{"formula": "NiB", "sg": "Cmcm, No. 63", "xc": "r2SCAN, from the Fermi surface", "mean free-carrier plasma frequency ωpl [eV]": 5.09}
{"formula": "MnFe", "sg": "Imma, No. 74", "xc": "DFT-r2SCAN", "bulk resistivity times mean free path along the axis where the product is largest [×10⁻¹⁶ Ω m²]": 36.6}